Simulation summary

HSE06 hybrid DFT predicts that interstitial Li at the Ge/Si₀.₂₅Ge₀.₇₅(001) interface (1.59×10¹⁴ per cm²) (remark: the alloy is an ordered stand-in) has a segregation energy (from the interior of Si0.25Ge0.75) of 0.05 eV, a segregation energy (from the interior of Ge) of -0.03 eV and a partition energy (inside Ge less inside Si0.25Ge0.75) of 0.08 eV.

r2SCAN meta-GGA predicts that oxygen at an interfacial interstitial position in the NiSi(100)/Si(111) contact (1.3×10¹⁴ per cm²) (remark: another sort of site lies lower; the contact is strongly strained; an idealized interface; this method failed its lab check) has a segregation energy (from the interior of Si) of -0.37 eV, a segregation energy (from the interior of NiSi) of -2.69 eV and a partition energy (inside NiSi less inside Si) of 2.33 eV.

r2SCAN meta-GGA gives Si→Te substitution at the NiSi(101)/Si(111) junction interface (1.95×10¹⁴ per cm²) (remark: an idealized interface; this method failed its lab check) a segregation energy (from the interior of Si) of -2.28 eV, a segregation energy (from the interior of NiSi) of -2.29 eV, a partition energy (inside NiSi less inside Si) of 0.01 eV and a shift of the electron barrier (doped less clean) of -0.10 eV.

r2SCAN meta-GGA gives C on the shared Ge/Si sublattice at the interface of NiSi₀.₅Ge₀.₅(101̄) with Si₀.₅Ge₀.₅(111) (1.88×10¹⁴ per cm²) (remark: another sort of site lies lower; a nearly equal site gives another shift; an idealized interface; this method failed its lab check) a segregation energy (from the interior of Si0.5Ge0.5) of -0.50 eV, a segregation energy (from the interior of NiSi0.5Ge0.5) of -1.52 eV, a partition energy (inside NiSi0.5Ge0.5 less inside Si0.5Ge0.5) of 1.01 eV and a shift of the electron barrier (doped less clean) of 0.17 eV.